Calculations on Gd2GeBr2 [P-3m1] with r2SCAN+rVV10 yield an enthalpy of formation of -1.64 eV/atom.
Calculations on BaFe2As4O14 [C2/c] (on the lattice of BaFe2P4O14) with HLE17 yield a largest local spin magnetic moment μ_spin of 4.087 μB.